Simulation summary

formula; symmetry; system; theory; remark; r2SCAN E_act for surface dissociation of N2 (gas-phase initial state) [eV]
ZnNiLa; Pnma; (101) surface; DFT (r2SCAN); on (101), with the saddle 0.55 eV below the gas; 0.00